Simulation summary

Task: estimate the hybrid DFT (HSE06) result for Ca1 O6 Si1 Te1 in P312.
Answer: calculated bandgap 5.47 eV

Task: estimate the r2SCAN+rVV10 result for the 155Gd Mössbauer spectrum of FrGdSe2 in R-3m.
Answer: Gd IS (vs. SmPd3 source) 0.53 mm/s, Gd quadrupole interaction eQV_zz 1.68 mm/s, principal EFG component V_zz at the Gd site 3.83 ×10²¹ V/m² and gadolinium electric field gradient (EFG) asymmetry parameter 0.01

Task: estimate the DFT (LDA) result for C10H6Br6N2O2 in P-1 (remark: doubtful).
Answer: harmonic mean of the directional hole effective masses 2.341 m0

Q: What does r2SCAN+rVV10 give for Au1 La2 Te5 Y1 in Cmc2_1?
A: The E_f is -1.51 eV per atom.

Q: What does r2SCAN+rVV10 give for Au1 S4 V2 in Cm?
A: The barrier height for layer gliding is 2.66 meV/Å^2 and the energy barrier for interlayer sliding at the more resistant gap if two exist is 2.66 meV/Å^2.

Q: What does r2SCAN + spin-orbit coupling give for Ge1 In2 S1 in I-42d (remark: The undoped crystal's own electrons and holes change the coefficient by 10 μV/K or more up to 10¹⁹ per cm³ at 600 K and up to 10²⁰ at 900 K, and the second set's often at heavier doping and lower temperature too. Those values, of which some even have their sign reversed, hang on the gap, and on giving electrons and holes the same relaxation time. r2SCAN usually makes a gap too narrow. HSE06 gives these bands a gap of 0.70 eV)?
A: The intrinsic carrier density at room temperature is 2.2e+15 per cm³, the intrinsic carrier density at 600 K is 3.5e+17 per cm³ and the intrinsic carrier density at 900 K is 2.4e+18 per cm³.

Task: estimate the DFT (r2SCAN) result for amorphous Ni76Mo14N10 (remark: a learned potential made the glass).
Answer: dens. 8.922 g/cm3, average CN 11.427, bond length averaged over all bonds 2.485 Å and formation energy E_f 0.101 eV per atom

Q: What does DFT-PBEsol give for Tl2WO4 in I-42m (remark: without LO-TO splitting)?
A: The highest optical phonon frequency at Γ is 907 1/cm.

Task: estimate the r2SCAN+U shifted to the HSE06 gap result for Y3MoO7 in C2221.
Answer: calculated E_onset − E_g 0.60 eV, direct absorption onset at α = 10 μm⁻¹ 3.57 eV, coefficient of direct absorption for 589 nm light 3.3 per μm and ideal PCE at 0.5 μm absorber thickness (direct transitions only) 11.1 %

Task: estimate the r2SCAN+U result for Li2 O12 P3 Ti2 in Pbcn.
Answer: electron effective mass for density of states calculations 5.0 m0, CB effective density of states at room temperature 2.8e+20 per cm³, energy distance to the next-lowest conduction band with the same spin orientation 0.00 eV, energy separation to the opposite-spin conduction band minimum 1.28 eV, hole effective mass 17 m0 and valence-band density-of-states effective mass 6.8 m0

Task: estimate the r2SCAN + spin-orbit coupling result for hole carriers in elpasolite-type Rb2NaAlF6 (remark: The holes are so heavy that they may hop rather than move in bands, which the calculation assumes).
Answer: (S²σ/τ)_max at room temperature 22 ×10¹⁰ W/(m K² s), (S²σ/τ)_max at T = 600 K 21 ×10¹⁰ W/(m K² s) and (S²σ/τ)_max at T = 900 K 19 ×10¹⁰ W/(m K² s)

Q: What does DFT-PBEsol give for Al3 Ge1 Ru4 in Im-3m?
A: The DOS within ~0.4 eV of E_F is 0.625 states/eV per atom, the G_Hill is 117.8 GPa, the E_VRH is 302.0 GPa, the max. Γ phonon freq. (computed cell) is 359.3 1/cm, the enthalpy of mixing ΔH_mix from the Pm-3m end members RuAl and RuGe is -38.41 meV atom⁻¹ and the Poisson's ratio from the Hill-averaged bulk and shear moduli is 0.282.

Task: estimate the r2SCAN+rVV10 result for Ba2Ag4GeSb3 in P-4m2.
Answer: E_f -0.52 eV per atom

Task: estimate the DFT (r2SCAN) result for Cd1 Co1 Fe1 in P6_3/mmc.
Answer: DOS within ~0.2 eV of E_F 0.839 states/eV per atom, degree of spin polarisation around E_F -58.87 % and highest spin magnetic moment among all atomic sites 3.048 μB

Task: estimate the DFT (r2SCAN) result for Al7 Ca3 Ni2 in R-3m.
Answer: shear modulus G 52.9 GPa, Young's modulus of elasticity 128 GPa, Poisson's ratio 0.21, crystallographic density D_x 3.17 g/cm3, K 74.5 GPa and A^U 0.04

Q: What does DFT (r2SCAN) give for As3 In2 Pt1 Sr2 in P-6m2?
A: The bulk modulus K is 61 GPa.